Calculated properties

CdZn$_5$Se$_3$S$_3$ in Pmm2, wavelength: 405, thickness: 500, diameter: 20, bias: 1.2, gap: HSE06, bands: semilocal by HSE06, with r2SCAN's spin-orbit correction → computed band gap energy E$_g$ of the photodiode material 2.10 eV